Calculated properties

Calculations on cubic CaTiO3 (Pm-3m) with optB86b-vdW yield a cell volume (Z = 1) of 57.58 Å³ and a volume per atom of 11.52 Å³.
Calculations on B<sub>4</sub>CoGd<sub>2</sub>Ir (Pmn2<sub>1</sub>) with r2SCAN+rVV10 yield a volume of the conventional unit cell (16 atoms) of 194.7 Å³.